First-principles data

| Crystal | Space group | System | Functional | Tensile surface stress averaged over directions [N/m] |
|---|---|---|---|---|
| Ag$_2$HfTe$_3$(100) surface | C2/m, No. 12 | top layer Ag, then Te | r2SCAN+rVV10 | -0.3 |
| SmOs$_4$B$_4$(110) surface | P4$_2$/n, No. 86 | top layer a half-occupied layer of Sm, then B | r²SCAN | 0.3 |
| ScMnAsO(100) surface | P4/nmm, No. 129 | top layer ScMnAsO, then ScMnAsO | r²SCAN | -0.3 |
| Ti$_3$As(100) surface | P4$_2$/n, No. 86 | top layer Ti, then As and Ti | r²SCAN | 0.9 |
| V(110) surface | Pmma, No. 51 | top layer a half-occupied layer of V, then V | r²SCAN | 2.0 |
| Cu$_2$Ru$_3$O$_8$(310) surface | C2/m, No. 12 | top layer O, then RuO | r²SCAN | 0.2 |
| Sc$_5$Ge$_2$Te$_2$(110) surface | Cmce, No. 64 | top layer a half-occupied layer of Sc, then Sc and Ge | r²SCAN | 0.6 |
| (001)-oriented SmCo2In surface | Pmma | terminated by In over Sm | r²SCAN | 0.5 |
| YNiGa(001) surface | Pnma, No. 62 | top layer Y, then NiGa | r²SCAN | 1.8 |
| NaMn(CN)$_3$(11-20) surface | R-3, No. 148 | top layer N (out of CN$_2$), then C, N, CN (out of CN$_2$), C, Na$_2$Mn$_2$, C and CN$_2$ | r²SCAN | 0.3 |
| rock-salt LaSe | Fm-3m | (111) surface, ending in half a plane of Se over La | r2SCAN+rVV10 | 0.5 |
| CaBi$_2$O$_4$(10-1) surface | C2/m, No. 12 | top layer O, then O and Bi | r²SCAN | -0.1 |